DFT results

Task: estimate the PBEsol+DMFT result for TiMoSi (Ima2).
Answer: electronic specific heat coefficient 4.011 mJ/(mol K²)

Q: What does PBEsol+DMFT give for Hf2NiSn3 (R-3m)?
A: The electronic specific heat coefficient is 7.164 mJ/(mol K²).